DFT results

M05-2X predicts that KAg2PO3S (Cm, No. 8) has a theoretical E_gap of 5.51 eV.
r²SCAN gives the lithium radium zirconium fluoride LiRaZr2F11 (I4/m, No. 87) a theoretical E_gap of 6.66 eV.